{"compound": "Sr₂MnSi₂O₇ melilite", "method": "r2SCAN+U and HSE06", "highest thickness-shear piezoelectric coupling K² [%]": 0.3, "largest effective e31 of a substrate-clamped film [C/m²]": 0.15, "highest piezoelectric harvester figure of merit [GPa]": 0.4}
{"compound": "Mg2FeSbO6", "space_group": "R3", "method": "r2SCAN+U and HSE06", "highest thickness-shear piezoelectric coupling K² [%]": 2.3, "largest effective e31 of a substrate-clamped film [C/m²]": 0.49, "highest piezoelectric harvester figure of merit [GPa]": 2.2}